DFT results

Within r2SCAN, tetragonal Mn6Ge2N (P-4m2) (remark: metallic, and in good metals electrons carry most of the heat) is found to have a Debye temperature θD of 401 K and a minimum lattice thermal conductivity of 1.0 W/mK.